SrIr6Ge3Si in P-6m2 by r²SCAN -> nearest neighbours (Ir–Si) 2.44 Å, nearest neighbours (Ir–Ge) 2.48 Å, nearest neighbours (Sr–Ge) 3.10 Å
orthorhombic NiY2RaO5 in No. 71 by r2SCAN+U -> energy above hull 0.0 meV/atom, density 7.16 g/cm³, formation energy with spin-orbit coupling -3.085 eV/atom
PbFe4O7 in C2/c by HSE -> calculated least direct gap 3.89 eV, density 5.02 g/cm³, energy above competing phases 22 meV/atom [lab value: PbFe4O7 (plumboferrite, P312): density 6.07 g/cm³]
Ba3In2O6 in I4/mmm, +2% uniaxial strain along [110] by GGA-PBEsol -> lowest optical phonon at the zone centre (negative if imaginary) 47.41 cm⁻¹, mean electronic relative permittivity 4.860, long-wavelength refractive index (mean over directions) 2.204
trigonal Ni2BiSe3 in No. 164 by r²SCAN -> states at the Fermi level 0.44 per eV per atom
tetragonal Zn5PtNi2Mg2 in No. 127 by r²SCAN -> plasma frequency 4.65 eV, rms Fermi velocity 6.36 ×10⁵ m/s, resistivity times mean free path 15.6 ×10⁻¹⁶ Ω m², lowest plasma frequency 4.10 eV, highest plasma frequency 5.59 eV, resistivity times mean free path along best axis 12.2 ×10⁻¹⁶ Ω m²
rhombohedral Y2AsTe in No. 166 by HSE -> volume 26.7 Å³ per atom
monoclinic C6H5BrN2O in No. 14 by HSE -> calculated least direct gap 4.33 eV, calculated band gap with spin-orbit coupling 4.32 eV
amorphous 49.4CaO-23.5Al2O3-27.2SiO2 (mol%) by r2SCAN+rVV10 (remark: a learned potential made the glass) -> harmonic heat capacity (500 K) 0.925 J/(g K), harmonic heat capacity (600 K) 0.969 J/(g K)
K3Bi3Te2SSe3 in Cm by GGA-PBEsol -> energy of formation -0.72 eV per atom
amorphous 83TiO2-17SiO2 (mol%) by r²SCAN (remark: a learned potential made the glass) -> static dielectric constant 21.047
tetragonal BeMgGe2P4 in No. 82, (110) in-plane biaxial strain of -1% by r²SCAN -> lowest optical phonon at the zone centre (negative if imaginary) 122.2 cm⁻¹
Ca5BiPO2 in Cm by r²SCAN -> mean distance from the Ca site to its first shell of neighbours 2.429 Å
orthorhombic W3Gd2O12 in No. 60 by r²SCAN -> electrons per atom (filled shells, O 2p) 4.8, band centre from the valence band top (filled shells, O 2p) -1.62 eV
Pt2SnBi in Pmmn by r²SCAN -> states at the Fermi level per eV per atom of its element (Pt 5d) 0.30, states at the Fermi level per eV per atom of its element (Sn 5s) 0.11, states at the Fermi level per eV per atom of its element (Sn 5p) 0.31, states at the Fermi level per eV per atom of its element (Bi 6s) 0.048, states at the Fermi level per eV per atom of its element (Bi 6p) 0.46
rhombohedral Np3YNa4Se8 in No. 166 by r2SCAN+rVV10 shifted to the HSE06 gap -> refractive index at 589 nm (across c) 3.27, refractive index at 589 nm (along c) 2.42
monoclinic CaP3 in No. 12 by HSE (remark: without LO-TO splitting) -> top optical phonon 477 cm⁻¹
tetragonal Cu4Pt15Pd in No. 123 by r²SCAN -> resistivity times mean free path along worst axis 10.5 ×10⁻¹⁶ Ω m²
tetragonal ZnCdHg2Te4 in No. 82 by mTASK -> hole mass (harmonic mean over directions) 0.149 m_e
orthorhombic Rh6SiB2 in No. 71 by r²SCAN -> permittivity at 633 nm (ε1) 0.42, permittivity at 633 nm (ε2) 25
(0001)-oriented hexagonal Zr3InN2 surface in No. 194 by r²SCAN -> adsorption energy of whole NH3 in r2SCAN -1.07 eV
orthorhombic YF3 by r²SCAN -> lattice thermal conductivity in its best direction at 300 K by the Boltzmann equation in r2SCAN 4.99 W/(m K)
monoclinic SnAgLaTe3 in No. 11 by r2SCAN+rVV10 -> mean Bader charge (Ag) 0.06 e, mean Bader charge (La) 1.69 e, mean Bader charge (Sn) 0.77 e, mean Bader charge (Te) -0.84 e
orthorhombic HgBaSiS4 in No. 40 by r2SCAN+rVV10 -> volume 25.8 Å³ per atom
tetragonal SnHg2SiAs4 in No. 82 by r2SCAN+rVV10 -> density 6.80 g/cm³, energy above competing phases 31 meV/atom, cohesive energy 2.79 eV/atom, states at Fermi level 0.00 per eV per atom
tetragonal CaGeN in No. 129, +1% [001] uniaxial strain by HSE -> calculated band gap 0.00 eV
trigonal PbBPO5 in No. 152, (10-10) in-plane biaxial strain of -1.2% by PET-OMat-S (machine-learned potential) -> energy relative to the unstrained cell 2.100 meV/atom, mean in-plane stress, positive in tension -2.335 GPa
tetragonal Cu2RhZr3 in No. 123 by r²SCAN -> site moments (Cu) 0.05 μB
tetragonal Cd2CoMn in No. 123 by HSE (remark: doubtful) -> lowest optical phonon at the zone centre (negative if imaginary) 94.41 cm⁻¹
monoclinic Ga10Pb3GeO20 in No. 12 by r²SCAN -> bulk over shear modulus 2.23, longitudinal sound speed 5.26 km/s, transverse sound speed 2.79 km/s, mean sound speed 3.11 km/s, Debye temperature 394 K, minimum lattice thermal conductivity 1.1 W/(m K)
monoclinic C17H17NO in No. 4 by r2SCAN+rVV10 -> elastic constant (C46) 1.9 GPa
monoclinic C8H4Cl2CuN2S4 in No. 12 by r2SCAN+rVV10 -> mean Bader charge (Cu) 1.01 e, mean Bader charge (C) 0.12 e, mean Bader charge (N) -1.29 e, mean Bader charge (H) 0.17 e, mean Bader charge (S) 0.31 e, mean Bader charge (Cl) -0.64 e